Calculated properties

Q: What does DFT (r2SCAN) give for ordered BaGa1.5Al2.5 [Ibam, #72]?
A: The orbital-resolved DOS at EF for Ba 5d (eV⁻¹ per Ba atom) is 0.21, the orbital-resolved DOS at EF for Ga 4s (eV⁻¹ per Ga atom) is 0.031, the orbital-resolved DOS at EF for Ga 4p (eV⁻¹ per Ga atom) is 0.18 and the orbital-resolved DOS at EF for Al 3p (eV⁻¹ per Al atom) is 0.18.

Q: What does r2SCAN+U give for Ni3Fe(PO4)4 [Pm, #6]?
A: The orbital-resolved DOS at EF for Ni 3d (eV⁻¹ per Ni atom) is 0.17, the orbital-resolved DOS at EF for Fe 3d (eV⁻¹ per Fe atom) is 0.11, the orbital-resolved DOS at EF for P 3p (eV⁻¹ per P atom) is 0.004 and the orbital-resolved DOS at EF for O 2p (eV⁻¹ per O atom) is 0.14.